DFT results

When Ti3VFe8 (R3m, no. 160) is calculated with r2SCAN with spin–orbit coupling, the magnetocrystalline anisotropy coefficient is 0.082 MJ/m³, the MCA energy is 0.0090 meV per magnetic atom and the spin magnetisation is 0.93 T.

We ran r2SCAN with spin–orbit coupling on FeRhI6 (P-31m, no. 162) and found that its magnetocrystalline anisotropy coefficient is -2.92 MJ/m³ and its MCA energy is -5.1 meV per magnetic atom.

When MnBrCl (C2/m) is calculated with r2SCAN with spin–orbit coupling, the magnetocrystalline anisotropy coefficient is 0.13 MJ/m³ and the MCA energy is 0.062 meV per magnetic atom.

When Cr2NiPt6 (Fmmm) is calculated with r2SCAN with spin–orbit coupling, the magnetocrystalline anisotropy coefficient is 0.61 MJ/m³.

When NiPd12Cu3 (P4/mmm, no. 123) is calculated with r2SCAN with spin–orbit coupling, the magnetocrystalline anisotropy coefficient is 0.037 MJ/m³, the MCA energy is 0.052 meV per magnetic atom and the spin magnetisation is 0.12 T.

We ran r2SCAN with spin–orbit coupling on CrTeSe4 (P2/m, no. 10) and found that its magnetocrystalline anisotropy coefficient is 0.67 MJ/m³, its MCA energy is 0.60 meV per magnetic atom and its spin magnetisation is 0.18 T.

We ran r2SCAN with spin–orbit coupling on CaMg6MnO8 (P4/mmm, no. 123) and found that its magnetocrystalline anisotropy coefficient is 0.044 MJ/m³ and its MCA energy is 0.045 meV per magnetic atom.

When FrTlMnCl4 (P21/m, no. 11) is calculated with r2SCAN with spin–orbit coupling, the magnetocrystalline anisotropy coefficient is 0.014 MJ/m³ and the MCA energy is 0.019 meV per magnetic atom.

When Ni5Pt6Zn (Immm, no. 71) is calculated with r2SCAN with spin–orbit coupling, the magnetocrystalline anisotropy coefficient is 1.73 MJ/m³, the MCA energy is 0.35 meV per magnetic atom, the magnetic anisotropy field HK is 9.4 T, the magnetic hardness parameter is 3.18, the theoretical maximum energy product is 43 kJ/m³ and the spin magnetisation is 0.46 T.

When CoNi5Ir6 (Immm, no. 71) is calculated with r2SCAN with spin–orbit coupling, the magnetocrystalline anisotropy coefficient is 0.60 MJ/m³, the MCA energy is 0.14 meV per magnetic atom and the spin magnetisation is 0.14 T.